Calculated properties

DFT (r2SCAN) run on LaScCu2Sn2 (P-3m1) finished: cell volume V = 131.3 Å³, number of atoms in the cell = 6
r²SCAN+rVV10 run on (NH4)2B4O7 (Fdd2) finished: conventional cell volume = 1406 Å³, number of formula units Z = 8, volume per atom = 8.370 Å³
PET-OMat-S (machine-learned potential) run on TaPd (P4/nmm) finished: volume of the unit cell (4 atoms) = 66.69 Å³
SevenNet-0 (machine-learned potential) run on HfRu2Ge (Fm-3m) finished: unit cell volume (Z = 4) = 245.6 Å³
DFT (PBEsol) run on Pb2HfNbO6 (R3m) finished: unit cell volume (hexagonal axes) = 407.7 Å³, number of formula units Z = 3
PET-OMAD-S (machine-learned potential) run on La4PdPSe2 (P2/m) finished: cell volume (Z = 1) = 217.7 Å³
DFT (r2SCAN) run on EuNi4Sb2 (P42/mnm) finished: cell volume (Z = 2) = 233.4 Å³
r²SCAN+rVV10 run on K2LiTaSe4 (Fddd) finished: unit cell volume (64 atoms) = 1908 Å³
Stillinger-Weber (force field) run on HgZn5S3Se3 (P3m1) finished: unit cell volume (12 atoms) = 266.0 Å³, volume per atom = 22.17 Å³
Stillinger-Weber (force field) run on CdHg6Se7 (R3m) finished: unit cell volume (hexagonal axes, Z = 3) = 1179 Å³, volume per atom = 28.08 Å³
PET-OMat-S (machine-learned potential) run on LiMgBi (P4/nmm) finished: unit cell volume (6 atoms) = 140.9 Å³
SevenNet-l3i5 (machine-learned potential) run on cubic perovskite lanthanum gallium oxide finished: unit-cell volume = 59.88 Å³, number of atoms in the cell = 5